| Formula | Space group | System | Functional | Remark | net spin moment [μ_B/atom] |
|---|---|---|---|---|---|
| Co2Mo5N8 | P2/m | - | r²SCAN | - | 0.0 |
| SnCl2F2 | #15 | - | r2SCAN+rVV10 | - | 0.0 |
| Sr2V3O8(OH) | #11 | - | r2SCAN+U | - | 0.0 |
| Ba2CoN2 | - | thin (001)-oriented layer, about 13 Å thick (on the ordered crystal's own axes), with O for the outermost N | r²SCAN | - | 0.4 |
| Sc3Sb3N2 | #164 | - | r²SCAN | - | 0.0 |
| LaIrSbO6 | P-31c | - | GGA-PBEsol | - | 0.1 |
| Fe3CoPd2Ni6 | #99 | +1.5% biaxial strain in the (110) plane | GGA-PBEsol | - | 1.2 |
| TiCo5As | #123 | - | optPBE-vdW | - | 0.5 |
| Ti6WSn | #38 | - | r²SCAN | - | 0.0 |
| Zr3Ru4Al12 | #63 | - | r²SCAN | - | 0.0 |
| C12H10CuN12 | #2 | -0.75% biaxial strain in the (001) plane | r2SCAN+D3(BJ) | - | 0.0 |
| GdAuZn2Ga | #119 | - | GGA-PBEsol | - | 1.4 |
| scheelite HfGeO4 | - | - | r²SCAN | - | 0.0 |
| V5Mn2Zn3 | #25 | - | r²SCAN | the magnetic order is undecided | 0.0 |
| Mn3Fe6CoNi5 | Cm | - | r²SCAN | - | 2.2 |
| Co3CuGa4 | #146 | - | r2SCAN+rVV10 | - | 0.3 |